According to DFT (r2SCAN), Zr3Co2Ir (Cmmm, No. 65) has an elastic constant (C11) of 240 GPa, an elastic constant (C12) of 106 GPa, an elastic constant (C13) of 129 GPa, an elastic constant (C22) of 238 GPa, an elastic constant (C23) of 122 GPa and an elastic constant (C33) of 221 GPa.
According to DFT (r2SCAN), antiperovskite Ca3BiN has a density of 4.89 g/cm³, an energy above competing phases of -124 meV/atom and a cohesive energy of 3.88 eV/atom.